* Zn$_3$Mo$_2$O$_9$ [P2$_1$/m], substitutional Ag impurity at the Zn site ($\mathrm{Ag_{Zn}}$) (site 3 of 3), on 1 of 6 sublattice sites: LDA total magnetization of the cell 1 μB, highest spin magnetic moment among all atomic sites 0.424 μB
* Ti3Mo2Pt [P4/mmm], at 4 GPa: HISS computed E$_{gap}$ 0.0 eV
* In$_6$Se$_7$ [P2$_1$/m], mobile electrons: HSE06 with spin–orbit coupling Seebeck coefficient α for a doping density of 1e+18/cm³ at 600 K -240 μV K⁻¹, Seebeck coefficient α for a doping density of 1e+19/cm³ at 600 K -265 μV K⁻¹, Seebeck coefficient α for a doping density of 1e+20/cm³ at 600 K -142 μV K⁻¹, Seebeck coefficient α for a doping density of 1e+21/cm³ at 600 K -46 μV K⁻¹
* Ag$_3$In [Pmmn]: r2SCAN optical dielectric constant (real part, 633 nm) -14, absorptive part ε$_2$ of the complex permittivity for 633 nm light 5.3
* AgSbTe [C2/m]: r2SCAN+rVV10 ħω_p 4.35 eV, √⟨v_F²⟩ 7.70 ×10⁵ m/s, ρ$_0$ × λ 22.1 ×10⁻¹⁶ Ω m², minimum plasma frequency 2.84 eV, largest principal plasma frequency 5.03 eV, ρλ product along the best axis 17.9 ×10⁻¹⁶ Ω m²
* Sr$_2$Pt$_4$Zn$_5$ [Fmmm]: r2SCAN free-carrier plasma energy without interband screening 3.80 eV, minimum unscreened plasma energy over polarizations 2.09 eV, lowest plasmon energy ħω_pl 10.13 eV, plasmonic quality factor −ε$_1$/ε$_2$ at 633 nm 0.47, solar absorptance at zero transmittance 39 %, visible transmittance T$_{vis}$ at a film thickness of 10 nm 32 %
* AgHgSI [P2$_1$2$_1$2$_1$]: perturbation theory (r2SCAN) electronic dielectric constant supplied to AMSET 5.6
* C10H18O6 [P21/c]: HSE06 computed E$_g$ (direct) 7.00 eV, computed E$_g$ (with SOC) 6.73 eV
* CdInPS [R3m], substitutional O impurity at the P site ($\mathrm{O_{P}}$): r2SCAN+rVV10 with HSE06 band edges zero-phonon energy for hole capture at a centre of charge 0 1.37 eV, relaxation energy for hole capture in charge state 0 0.16 eV, avg. phonon energy (h⁺ capture at q = 0) 28 meV, lower limit of the Huang-Rhys parameter for hole capture at q = 0 5.6, classical hole capture barrier (q = 0) 2.35 eV, emission peak energy for radiative hole capture in charge state 0 1.22 eV
* SrH$_2$S$_2$, atomically thin sheet, 2L, parallel, top-layer H over bottom-layer S: rVV10 computed minimum direct band gap 3.570 eV
* Sc3Zr5Si3P5S32Cl2 [P1]: r2SCAN+rVV10 bulk elastic modulus 19 GPa
* AlSb [Cm], (20$\bar{1}$) slab: r2SCAN+rVV10 surface energy per unit area 0.6 J m⁻²
* NiCo$_2$PdTe$_6$ [R3]: r2SCAN electric field gradient V$_{zz}$ at Ni 0.23 ×10²¹ V/m², electric field gradient asymmetry η at the nickel nucleus 0.00, Ni quadrupolar coupling constant C$_Q$ (absolute value) 0.906 MHz, highest ν$_{NQR}$(Ni) 0.453 MHz, electric field gradient V$_{zz}$ at Pd 0.98 ×10²¹ V/m², electric field gradient asymmetry η at the palladium nucleus 0.00
* NaCa$_2$ReN$_4$ [Pmn2$_1$]: r2SCAN computed E$_{gap}$ 3.1 eV
* BaCu$_2$GeS$_4$ [P3$_1$21], Cu-on-Ba antisite ($\mathrm{Cu_{Ba}}$), optimal growth conditions for forming the defect: r2SCAN with HSE06 band edges (remark: further charges may be stable) E$_f$(q = -1, E$_F$ = E$_{VBM}$) 2.51 eV, E$_f$(q = -2, E$_F$ = E$_{VBM}$) 4.84 eV, E$_f$(q = -3, E$_F$ = E$_{VBM}$) 6.76 eV
* PbHg$_2$TeO$_6$ [R$\bar{3}$]: r2SCAN electron occupation of the 6s subshell per lead atom 1.9, normalized first moment of the occupied Pb 6s projected density of states about the VBM -5.39 eV, electron occupation of the 6p subshell per lead atom 0.9, normalized first moment of the occupied Pb 6p projected density of states about the VBM -4.09 eV, electron occupation of the 5d subshell per mercury atom 9.9, normalized first moment of the occupied Hg 5d projected density of states about the VBM -5.58 eV